BaCu2GeS4 (P3121) by derived from AMSET without the carriers' screening of phonons (r²SCAN's bands fitted to HSE06's, with spin-orbit coupling), and from the phonons' Boltzmann equation (r²SCAN) → ZT_max (p-type, T = 900 K, κph scaled from 300 K) 0.52